[r²SCAN] Ca2BN2F (space group Pnma): vibrational free energy at 50 K = 78 meV/atom, vibrational free energy at 100 K = 76 meV/atom, vibrational free energy at 200 K = 68 meV/atom, vibrational free energy at 298 K = 51 meV/atom, vibrational free energy at 600 K = -34 meV/atom, vibrational free energy at 1000 K = -201 meV/atom
[r²SCAN] Fe7Pt (space group Im-3m): vibrational free energy at 50 K = 39 meV/atom, vibrational free energy at 100 K = 37 meV/atom, vibrational free energy at 200 K = 23 meV/atom, vibrational free energy at 298 K = 0.0 meV/atom, vibrational free energy at 600 K = -114 meV/atom, vibrational free energy at 1000 K = -325 meV/atom
[r²SCAN] Cu3Sn (space group P63/mmc): vibrational free energy at 50 K = 24 meV/atom, vibrational free energy at 100 K = 19 meV/atom, vibrational free energy at 200 K = -4 meV/atom, vibrational free energy at 298 K = -39 meV/atom, vibrational free energy at 600 K = -188 meV/atom, vibrational free energy at 1000 K = -447 meV/atom
[r²SCAN] TeO2 (space group Ima2): vibrational free energy at 50 K = 59 meV/atom, vibrational free energy at 100 K = 55 meV/atom, vibrational free energy at 200 K = 41 meV/atom, vibrational free energy at 298 K = 19 meV/atom, vibrational free energy at 600 K = -87 meV/atom, vibrational free energy at 1000 K = -283 meV/atom
[r²SCAN] CaBiO3 (space group R3): vibrational free energy at 50 K = 51 meV/atom, vibrational free energy at 100 K = 49 meV/atom, vibrational free energy at 200 K = 37 meV/atom, vibrational free energy at 298 K = 17 meV/atom, vibrational free energy at 600 K = -86 meV/atom, vibrational free energy at 1000 K = -279 meV/atom
[r2SCAN+U] CrTiF6 (space group P-1): vibrational free energy at 50 K = 58 meV/atom, vibrational free energy at 100 K = 56 meV/atom, vibrational free energy at 200 K = 46 meV/atom, vibrational free energy at 298 K = 28 meV/atom, vibrational free energy at 600 K = -64 meV/atom, vibrational free energy at 1000 K = -244 meV/atom
[r²SCAN] ordered Hf0.75Zr0.25O2 (space group I-42m): vibrational free energy at 50 K = 67 meV/atom, vibrational free energy at 100 K = 65 meV/atom, vibrational free energy at 200 K = 55 meV/atom, vibrational free energy at 298 K = 38 meV/atom, vibrational free energy at 600 K = -51 meV/atom, vibrational free energy at 1000 K = -224 meV/atom
[r2SCAN+rVV10] C4H4Li2O6 (space group C2221): vibrational free energy at 50 K = 169 meV/atom, vibrational free energy at 100 K = 168 meV/atom, vibrational free energy at 200 K = 163 meV/atom, vibrational free energy at 298 K = 153 meV/atom, vibrational free energy at 600 K = 102 meV/atom
[r²SCAN] BaPdV2O8 (space group P-3): vibrational free energy at 50 K = 72 meV/atom, vibrational free energy at 100 K = 70 meV/atom, vibrational free energy at 200 K = 60 meV/atom, vibrational free energy at 298 K = 42 meV/atom, vibrational free energy at 600 K = -46 meV/atom, vibrational free energy at 1000 K = -218 meV/atom
[r2SCAN+U] perovskite KCoF3 (space group Pm-3m): vibrational free energy at 50 K = 41 meV/atom, vibrational free energy at 100 K = 38 meV/atom, vibrational free energy at 200 K = 23 meV/atom, vibrational free energy at 298 K = -2 meV/atom, vibrational free energy at 600 K = -119 meV/atom, vibrational free energy at 1000 K = -333 meV/atom
[r²SCAN] Cs3Ta(O2)4 (space group I-42m): vibrational free energy at 50 K = 55 meV/atom, vibrational free energy at 100 K = 50 meV/atom, vibrational free energy at 200 K = 31 meV/atom, vibrational free energy at 298 K = 4 meV/atom, vibrational free energy at 600 K = -117 meV/atom, vibrational free energy at 1000 K = -334 meV/atom
[r²SCAN] Ba2AgO2F (space group R-3m): vibrational free energy at 50 K = 35 meV/atom, vibrational free energy at 100 K = 29 meV/atom, vibrational free energy at 200 K = 7 meV/atom, vibrational free energy at 298 K = -25 meV/atom, vibrational free energy at 600 K = -166 meV/atom, vibrational free energy at 1000 K = -411 meV/atom
[r²SCAN] HoWO4Cl (space group C2/m): vibrational free energy at 50 K = 61 meV/atom, vibrational free energy at 100 K = 58 meV/atom, vibrational free energy at 200 K = 44 meV/atom, vibrational free energy at 298 K = 21 meV/atom, vibrational free energy at 600 K = -85 meV/atom, vibrational free energy at 1000 K = -281 meV/atom
[r²SCAN] EuZnSbF (space group P4/nmm): vibrational free energy at 50 K = 24 meV/atom, vibrational free energy at 100 K = 18 meV/atom, vibrational free energy at 200 K = -6 meV/atom, vibrational free energy at 298 K = -42 meV/atom, vibrational free energy at 600 K = -196 meV/atom, vibrational free energy at 1000 K = -460 meV/atom
[r²SCAN] α-TiAu: vibrational free energy at 50 K = 29 meV/atom, vibrational free energy at 100 K = 25 meV/atom, vibrational free energy at 200 K = 4 meV/atom, vibrational free energy at 298 K = -27 meV/atom, vibrational free energy at 600 K = -167 meV/atom, vibrational free energy at 1000 K = -412 meV/atom
[r²SCAN] Mn6Si2B (space group P-62m): vibrational free energy at 50 K = 50 meV/atom, vibrational free energy at 100 K = 48 meV/atom, vibrational free energy at 200 K = 38 meV/atom, vibrational free energy at 298 K = 19 meV/atom, vibrational free energy at 600 K = -79 meV/atom, vibrational free energy at 1000 K = -266 meV/atom
[r²SCAN] Ca2MgP2 (space group Cmc21): vibrational free energy at 50 K = 39 meV/atom, vibrational free energy at 100 K = 37 meV/atom, vibrational free energy at 200 K = 23 meV/atom, vibrational free energy at 298 K = 0.0 meV/atom, vibrational free energy at 600 K = -115 meV/atom, vibrational free energy at 1000 K = -326 meV/atom
[r²SCAN] GaRhF6 (space group R-3): vibrational free energy at 50 K = 60 meV/atom, vibrational free energy at 100 K = 59 meV/atom, vibrational free energy at 200 K = 50 meV/atom, vibrational free energy at 298 K = 33 meV/atom, vibrational free energy at 600 K = -57 meV/atom, vibrational free energy at 1000 K = -232 meV/atom
[r²SCAN] ZrAl4C4 (space group P-3m1): vibrational free energy at 50 K = 84 meV/atom, vibrational free energy at 100 K = 83 meV/atom, vibrational free energy at 200 K = 78 meV/atom, vibrational free energy at 298 K = 67 meV/atom, vibrational free energy at 600 K = 2 meV/atom, vibrational free energy at 1000 K = -139 meV/atom
[r²SCAN] Eu2IrGa3 (space group P63/mmc): vibrational free energy at 50 K = 21 meV/atom, vibrational free energy at 100 K = 16 meV/atom, vibrational free energy at 200 K = -10 meV/atom, vibrational free energy at 298 K = -47 meV/atom, vibrational free energy at 600 K = -205 meV/atom, vibrational free energy at 1000 K = -474 meV/atom
[r²SCAN] LaNi2Si (space group R-3m): vibrational free energy at 50 K = 33 meV/atom, vibrational free energy at 100 K = 30 meV/atom, vibrational free energy at 200 K = 11 meV/atom, vibrational free energy at 298 K = -18 meV/atom, vibrational free energy at 600 K = -150 meV/atom, vibrational free energy at 1000 K = -383 meV/atom
[r²SCAN] Gd3CuSnS7 (space group P63): vibrational free energy at 50 K = 34 meV/atom, vibrational free energy at 100 K = 30 meV/atom, vibrational free energy at 200 K = 11 meV/atom, vibrational free energy at 298 K = -18 meV/atom, vibrational free energy at 600 K = -149 meV/atom, vibrational free energy at 1000 K = -383 meV/atom
[r2SCAN+U] NiNb2O6 (space group P321): vibrational free energy at 50 K = 70 meV/atom, vibrational free energy at 100 K = 69 meV/atom, vibrational free energy at 200 K = 61 meV/atom, vibrational free energy at 298 K = 47 meV/atom, vibrational free energy at 600 K = -33 meV/atom, vibrational free energy at 1000 K = -194 meV/atom
[r²SCAN] LiB13C2 (space group Imma): vibrational free energy at 50 K = 131 meV/atom, vibrational free energy at 100 K = 131 meV/atom, vibrational free energy at 200 K = 129 meV/atom, vibrational free energy at 298 K = 125 meV/atom, vibrational free energy at 600 K = 87 meV/atom, vibrational free energy at 1000 K = -9 meV/atom
[r2SCAN+U+rVV10] alpha-VTeO4 (space group P21/c): vibrational free energy at 50 K = 72 meV/atom, vibrational free energy at 100 K = 70 meV/atom, vibrational free energy at 200 K = 61 meV/atom, vibrational free energy at 298 K = 44 meV/atom, vibrational free energy at 600 K = -42 meV/atom, vibrational free energy at 1000 K = -210 meV/atom
[r2SCAN+U] Mg14ZnNiO16 (space group P4/mmm): vibrational free energy at 50 K = 72 meV/atom, vibrational free energy at 100 K = 72 meV/atom, vibrational free energy at 200 K = 67 meV/atom, vibrational free energy at 298 K = 56 meV/atom, vibrational free energy at 600 K = -14 meV/atom, vibrational free energy at 1000 K = -162 meV/atom
[r2SCAN+rVV10] ZrTe4 (space group P4/mcc): vibrational free energy at 50 K = 20 meV/atom, vibrational free energy at 100 K = 14 meV/atom, vibrational free energy at 200 K = -13 meV/atom, vibrational free energy at 298 K = -52 meV/atom, vibrational free energy at 600 K = -214 meV/atom, vibrational free energy at 1000 K = -490 meV/atom
[r²SCAN] Ca3RhO6 (space group R-3): vibrational free energy at 50 K = 62 meV/atom, vibrational free energy at 100 K = 61 meV/atom, vibrational free energy at 200 K = 53 meV/atom, vibrational free energy at 298 K = 37 meV/atom, vibrational free energy at 600 K = -49 meV/atom, vibrational free energy at 1000 K = -220 meV/atom
[r²SCAN] MgNiGe (space group Pnma): vibrational free energy at 50 K = 34 meV/atom, vibrational free energy at 100 K = 32 meV/atom, vibrational free energy at 200 K = 15 meV/atom, vibrational free energy at 298 K = -11 meV/atom, vibrational free energy at 600 K = -135 meV/atom, vibrational free energy at 1000 K = -359 meV/atom
[r²SCAN] hydroxylborite (Mg3(BO3)(OH)3): vibrational free energy at 50 K = 137 meV/atom, vibrational free energy at 100 K = 137 meV/atom, vibrational free energy at 200 K = 133 meV/atom, vibrational free energy at 298 K = 123 meV/atom, vibrational free energy at 600 K = 64 meV/atom, vibrational free energy at 1000 K = -63 meV/atom
[r2SCAN+U+rVV10] V(BF4)2 (space group C2/m): vibrational free energy at 50 K = 85 meV/atom, vibrational free energy at 100 K = 82 meV/atom, vibrational free energy at 200 K = 72 meV/atom, vibrational free energy at 298 K = 55 meV/atom, vibrational free energy at 600 K = -29 meV/atom, vibrational free energy at 1000 K = -193 meV/atom
[r²SCAN] ZrCrSi (space group Pnma): vibrational free energy at 50 K = 43 meV/atom, vibrational free energy at 100 K = 41 meV/atom, vibrational free energy at 200 K = 29 meV/atom, vibrational free energy at 298 K = 6 meV/atom, vibrational free energy at 600 K = -102 meV/atom, vibrational free energy at 1000 K = -305 meV/atom